Calculated properties

Task: estimate the r²SCAN result for Fr3Ag2F9 (P-3m1).
Answer: magnetic moment per formula unit 0.00 μB

Task: estimate the GGA-PBEsol result for C1 Ni8 P1 (No. 123) (remark: another spin order may be lower).
Answer: magnetic moment 1.81 μB/formula unit